Simulation summary

Crystal	Symmetry	Theory	Result
In6PAs2Sb3	Cm	DFT (PBEsol)	unit-cell volume 739.3 Å³; number of atoms in the cell 24
Sc4AlGa3	Cm	DFT (r2SCAN)	unit-cell volume 315.9 Å³; number of atoms in the cell 16; volume per atom 19.74 Å³
NiPd2Zn3	P-3m1	DFT (r2SCAN)	unit-cell volume 158.6 Å³; number of atoms in the cell 12
Bi2MgO6	P-31m	r2SCAN+rVV10	unit-cell volume (Z = 1) 114.3 Å³; volume per atom 12.70 Å³
InAl3As2Sb2	P3m1	DFT (r2SCAN)	unit-cell volume 219.1 Å³; number of formula units Z 1
InN	P-6m2	AM05	unit-cell volume 26.58 Å³; number of atoms in the cell 2
HfZrCN	R3m	DFT (PBEsol)	unit-cell volume (hexagonal axes, 12 atoms) 144.7 Å³
ReMoS2Se2	R3m	rev-vdW-DF2	unit-cell volume (hexagonal axes) 339.0 Å³; number of atoms in the cell 18
C8H12IN3	P-1	r2SCAN+rVV10	unit-cell volume (Z = 2) 519.8 Å³
LiMnCo2	Fm-3m	DFT (r2SCAN)	unit-cell volume (16 atoms) 179.8 Å³
NiPd2CuSn4	C2/m	hybrid DFT (HSE06)	unit-cell volume (16 atoms) 302.9 Å³; volume per atom 18.93 Å³
La2PtAu	P4/mmm	DFT (r2SCAN)	unit-cell volume 102.4 Å³; number of formula units Z 1
NaIrO3	Cmcm	DFT (PBEsol)	unit-cell volume (Z = 4) 224.0 Å³; volume per atom 11.20 Å³
TiIrSi	Pnma	DFT (PBEsol)	unit-cell volume 171.5 Å³; number of formula units Z 4
LiSr2AuP2	Pmma	r2SCAN+rVV10	unit-cell volume (12 atoms) 267.7 Å³
V2CN	R-3m	DFT (r2SCAN)	unit-cell volume (hexagonal axes) 106.0 Å³; number of atoms in the cell 12